Simulation summary

* Ag4Ba3Ge2 [C2/m]: r2SCAN meta-GGA ratio of absorption cross-section to particle volume for a small sphere suspended in water at wavelengths of 400 to 700 nm 30 μm²/μm³, ratio of absorption cross-section to particle volume for a small sphere suspended in water at wavelengths of 700 to 1350 nm 5.9 μm²/μm³
* Y17Si13.9Al5.4Ti2.3O51.5N9.8 glass: HSE06 hybrid DFT (remark: a learned potential made the glass) calculated bandgap with tail states 4.133 eV